Computed values

- rhombohedral Mg₄N₂BrI (space group R3̄m): r2SCAN+SOC volume of the unit cell (hexagonal axes) 393.5 Å³, number of formula units Z 3, volume per atom 16.39 Å³